Calculated properties

With r2SCAN+rVV10 and r2SCAN, we obtain for In2Zn5Te8 (I-4m2, tetragonal) an electron Frohlich coupling of 0.355, an electron polaron binding of 7.1 meV, an electron polaron mass of 0.17 m_e, a hole Frohlich coupling of 0.597, a hole polaron binding of 12 meV and a mean longitudinal polar phonon of 20 meV.

With HSE06, we obtain for N on O's site next to Zn on Sn's site in rutile SnO2 (P42/mnm) (remark: N_O–Zn_Sn(+5) may not be converged) a net spin moment (charge +5) of 0 μB.

Calculations on lithium zirconium nitride (Li2ZrN2) (P-3m1, trigonal) with r²SCAN yield a formation energy of -1.31 eV/atom.

With MACE-MPA-0 (machine-learned potential), we obtain for PtYGe (P63mc, hexagonal) (remark: without LO-TO splitting) a highest zone-center phonon frequency of 205 cm-1.

With r2SCAN+rVV10, we obtain for LaCd(110)/SrHg(110) a work of separation of 1.69 J/m², a shortest distance across of 3.30 Å and a contact potential of 0.460 eV.

With HISS+SOC, we obtain for ordered In0.5Al0.5P (I-42d, tetragonal) (-1.5% isotropic strain within the (001) plane) a lowest optical phonon at the zone centre (negative if imaginary) of 91.30 cm⁻¹.

With r2SCAN + spin-orbit coupling, we obtain for electrons in BaSn2S5 (Pccn) a highest power factor over relaxation time (300 K) of 5.4 ×10¹⁰ W/(m K² s), a highest power factor over relaxation time (600 K) of 11 ×10¹⁰ W/(m K² s) and a highest power factor over relaxation time (900 K) of 14 ×10¹⁰ W/(m K² s).

With r2SCAN with HSE06 band edges, we obtain for Rh on Zn's site in ZnInGaO4 (R3m) (in the growth that favours it most) (remark: further charges may be stable) a formation energy with Fermi level at valence band top (charge +3) of -2.86 eV, a formation energy with Fermi level at valence band top (charge +2) of -2.03 eV, a formation energy with Fermi level at valence band top (charge +1) of -0.62 eV, a formation energy with Fermi level at valence band top (charge 0) of 2.36 eV and a formation energy with Fermi level at valence band top (charge -1) of 6.13 eV.

With r²SCAN, we obtain for Rh3MgSr2As4 (P-4m2, tetragonal) a states at the Fermi level per eV per atom of its element (Sr 4d) of 0.27, a states at the Fermi level per eV per atom of its element (Rh 4d) of 0.74, a states at the Fermi level per eV per atom of its element (As 4s) of 0.056 and a states at the Fermi level per eV per atom of its element (As 4p) of 0.36.

With r²SCAN, we obtain for BYF (BaY2F8) (C2/m, monoclinic) a mean Bader charge (Ba) of 1.76 e, a mean Bader charge (Y) of 2.41 e and a mean Bader charge (F) of -0.82 e.

With r2SCAN+rVV10, we obtain for BiAuBa (P63/mmc, hexagonal) a shear modulus of 26.0 GPa, a Young's modulus of 65.7 GPa, a Poisson ratio of 0.27, a density of 9.33 g/cm³, a hydrostatic bulk modulus of 43.0 GPa and a universal anisotropy index of 0.38.

Calculations on Ge5C2F2 (Cmcm, orthorhombic) with r2SCAN+rVV10 yield a formation energy of -0.44 eV/atom.